DFT results

We ran r²SCAN on CuIn2SnBi in #156 and found that its electronic density of states near the Fermi level (within about 0.2 eV) is 0.507 states/eV per atom.
We ran LDA on Ti7Ir in #200 and found that its electronic density of states near the Fermi level (within about 0.2 eV) is 1.653 states/eV per atom.
We ran MS1 on Ba2PdAg3Ga4 in P-4m2 and found that its electronic density of states near the Fermi level (within about 0.2 eV) is 0.537 states/eV per atom.
We ran PBEsol+SOC on HfV4W in #216 (keeping the TiV4W lattice) and found that its electronic density of states near the Fermi level (within about 0.2 eV) is 1.268 states/eV per atom.
When HfMoGe4 in #12 (keeping the NbMoGe4 lattice) is calculated with r²SCAN, the electronic density of states near the Fermi level (within about 0.2 eV) is 0.286 states/eV per atom.
We ran PBEsol on Rh4Zn3P in I4/mmm and found that its electronic density of states near the Fermi level (within about 0.2 eV) is 0.258 states/eV per atom, its polycrystalline shear modulus in the Voigt-Reuss-Hill approximation is 70.75 GPa, its Young's modulus E in the Hill approximation is 191.1 GPa, its elastic tensor component C11 is 336.0 GPa, its elastic tensor component C12 is 158.1 GPa and its elastic tensor component C13 is 161.7 GPa.
When MnCoPtNi in #47 ((001) plane strained biaxially by +1.5%) is calculated with optB86b-vdW, the electronic density of states near the Fermi level (within about 0.2 eV) is 1.222 states/eV per atom, the ⟨vF⟩ is 2.526 10⁵ m/s, the spin polarization near the Fermi level is 23.00 %, the highest spin magnetic moment among all atomic sites is 2.954 Bohr magnetons, the E_strain is 5.100 meV per atom and the mean in-plane stress σ∥ (positive = tensile) is 4.359 GPa.
We ran r²SCAN on ordered Sr0.5Ca0.5Ir2Ge2 in #65 ((001) plane strained biaxially by +1.5%) and found that its electronic density of states near the Fermi level (within about 0.2 eV) is 0.252 states/eV per atom, its E_strain is 6.205 meV per atom and its mean in-plane stress σ∥ (positive = tensile) is 3.457 GPa.
We ran r²SCAN on WTi2C3 in #8 and found that its electronic density of states near the Fermi level (within about 0.2 eV) is 0.409 states/eV per atom, its unscreened plasma energy averaged over polarisation directions is 1.775 eV and its product of resistivity and electron mean free path, averaged over directions is 35.44 10⁻¹⁶ Ω m².
We ran HSE06 on Cu2Zn4AlSi in #187 (keeping the Pt2Zn4AlSi lattice) and found that its electronic density of states near the Fermi level (within about 0.2 eV) is 0.253 states/eV per atom.
When VTiCN in R3m is calculated with rev-vdW-DF2, the electronic density of states near the Fermi level (within about 0.2 eV) is 0.430 states/eV per atom, the ⟨vF⟩ is 4.173 10⁵ m/s, the unscreened plasma energy averaged over polarisation directions is 4.941 eV, the ωp (basal plane) is 5.352 eV, the unscreened plasma frequency along c is 3.993 eV and the product of resistivity and electron mean free path, averaged over directions is 9.490 10⁻¹⁶ Ω m².
We ran PBEsol on NaCuF2 in #194 and found that its electronic density of states near the Fermi level (within about 0.2 eV) is 1.578 states/eV per atom.
We ran LDA on TiV2Ru in #71 and found that its electronic density of states near the Fermi level (within about 0.2 eV) is 0.661 states/eV per atom and its ⟨vF⟩ is 4.354 10⁵ m/s.
When BaRhCu2 in #166 is calculated with r²SCAN, the electronic density of states near the Fermi level (within about 0.2 eV) is 0.479 states/eV per atom, the ⟨vF⟩ is 5.137 10⁵ m/s, the unscreened plasma energy averaged over polarisation directions is 4.109 eV, the ωp (basal plane) is 4.721 eV, the unscreened plasma frequency along c is 2.468 eV and the product of resistivity and electron mean free path, averaged over directions is 16.19 10⁻¹⁶ Ω m².
When CaPuO4 in #166 is calculated with PBEsol (remark: doubtful), the electronic density of states near the Fermi level (within about 0.2 eV) is 0.856 states/eV per atom, the spin polarization near the Fermi level is 100 % and the highest spin magnetic moment among all atomic sites is 1.967 Bohr magnetons.
We ran PBEsol on Cr7Ga3 in #12 (remark: doubtful) and found that its electronic density of states near the Fermi level (within about 0.2 eV) is 0.542 states/eV per atom, its spin polarization near the Fermi level is -13.51 % and its highest spin magnetic moment among all atomic sites is 1.833 Bohr magnetons.